DFT-PBE gives tetragonal CdBe$_{4}$S$_{5}$ (space group I$\bar{4}$m2, tetragonal) a conventional cell volume (20 atoms) of 328.0 Å³.
SevenNet-l3i5 (machine-learned potential) gives rhombohedral SnCdS$_{2}$ (space group R$\bar{3}$m, rhombohedral) a conventional cell volume (hexagonal axes, 12 atoms) of 274.8 Å³.
r²SCAN+SOC predicts that tetragonal Sr$_{2}$IrZnC (space group P4/mmm, tetragonal) has a conventional cell volume of 115.8 Å³ and a number of formula units Z of 1.
DFT-PBEsol predicts that La2Mg3Cd5 (space group Amm2) has a conventional cell volume of 501.6 Å³, a number of atoms in the cell of 20 and a volume per atom of 25.08 Å³.